DFT results

Na3Ag2AuF6 in C2/m, #12 (under biaxial strain of -0.8% in the (001) plane) was studied in r²SCAN, where its lowest optical phonon at the zone centre (negative if imaginary) equals 47.70 cm⁻¹, its mean electronic relative permittivity equals 3.255 and its long-wavelength refractive index (mean over directions) equals 1.804.